Calculated properties

[PBEsol] TiCu₂Ni₂ [I4/mmm]: net moment per formula unit = 0.15 μB
[PBE] Sc₃NiSi₃ [Imm2]: total magnetic moment per formula unit = 0.00 μB
[r2SCAN] AgP2 [P21/c]: total spin moment per formula unit = 0.00 μB
[r2SCAN+U] β-Ni₂P₂O₇: total spin moment per formula unit = 0.00 μB
[PBEsol+SOC] UNCl [P4/nmm] (remark: other calculations of this phase find no net moment): total magnetic moment per formula unit = 1.50 μB
[PBE] CaSO4 [P6422]: total magnetic moment = 0.00 μB/formula unit
[r2SCAN] GdMnRuGe₂ [I4̄m2] (remark: another spin order may be lower): magnetic moment = 4.2 μB per formula unit
[HSE06] PdNi₂ [P3̄m1]: magnetic moment = 2.15 μB/formula unit
[TASK] Rh4Fe [R-3m] (remark: doubtful: the run may have ended in a false, metastable or unconverged electronic or spin state; another spin order may be lower): total spin moment = 3.54 μB per formula unit
[r2SCAN] AuMnSi [F-43m] (remark: another spin order may be lower): magnetic moment per formula unit = 4.08 μB
[r2SCAN] PtSi₂O₆ [C2/c]: net magnetic moment = 0.00 μB/formula unit
[r2SCAN] ScTi₂VO₆ [R3]: net magnetic moment = 0.00 μB per formula unit
[HSE06] AgTaS₃ [Cmcm]: total spin moment per formula unit = 0.00 μB
[r2SCAN] Ti₃Ni₃SiP₂ [P6̄2m]: magnetic moment per formula unit = 0.00 μB
[PBE+U] Rb4CaNi3F12 [R-3m] (remark: another spin order may be lower): total spin moment = 6.0 μB/formula unit
[r2SCAN+rVV10] Li₂Ca₂MgSn₂Te₆ [R3̄m]: total spin moment per formula unit = 0.00 μB